Computed values

Compound & Symmetry & Functional & r2SCAN+SOC band gap [eV] \\
\hline
BiAs & R3m & r2SCAN with spin-orbit coupling & 0.00 \\